First-principles data

compound  symmetry  theory  result
tetragonal Pd2W  I4/mmm, tetragonal  DFT (PBEsol)  volume of the unit cell 89.03 Å³; number of atoms in the cell 6; volume per atom 14.84 Å³
Nb6MoPt  Pm-3  LAK  unit cell volume (Z = 1) 145.5 Å³
tetragonal Ru2Mg2P  P4/mbm, tetragonal  DFT (PBEsol)  cell volume V 155.1 Å³; number of formula units Z 2; volume per atom 15.51 Å³
Pt6AgAuZn4  I4/mmm  r2SCAN meta-GGA  volume of the conventional unit cell (24 atoms) 356.4 Å³
monoclinic SnGa7Mg16Ag8PS31  Cm, monoclinic  r²SCANh  conventional cell volume 2854 Å³; number of atoms in the cell 128
B2 RuV  Pm-3m, cubic  DFT (PBE)  unit-cell volume 27.22 Å³; number of formula units Z 1
LiTe3  I4/mmm  r²SCAN+rVV10  unit cell volume (8 atoms) 233.3 Å³; volume per atom 29.16 Å³
tetragonal In2Sc2La3N7  I4/mmm, tetragonal  r2SCAN meta-GGA  unit cell volume (Z = 2) 425.8 Å³
YInAlN3  P4mm  PET-OMat-S (machine-learned potential)  volume of the unit cell 149.2 Å³; number of formula units Z 2; volume per atom 12.43 Å³
Sc5RhPd3Cu  P4/nmm  r2SCAN meta-GGA  conventional cell volume (Z = 2) 350.2 Å³; volume per atom 17.51 Å³
LiSr2PuO6  P21/c  r2SCAN meta-GGA  unit-cell volume (Z = 2) 270.2 Å³; volume per atom 13.51 Å³
LaTaO4  P-4m2  DFT (PBEsol)  unit-cell volume 73.99 Å³; number of atoms in the cell 6; volume per atom 12.33 Å³
monoclinic Ni3GeSe2S2  C2, monoclinic  r2SCAN meta-GGA  cell volume 297.9 Å³; number of formula units Z 2
SrPtAuIn  R3m  SevenNet-l3i5 (machine-learned potential)  volume of the conventional unit cell (hexagonal axes, 12 atoms) 300.4 Å³; volume per atom 25.04 Å³
monoclinic Sn4Cu3Au  C2/m, monoclinic  DFT (PBEsol)  cell volume V (16 atoms) 313.6 Å³; volume per atom 19.60 Å³
tetragonal Sc2Cu2Sr3O5S2  I4/mmm, tetragonal  DFT (PBE)  cell volume (28 atoms) 437.9 Å³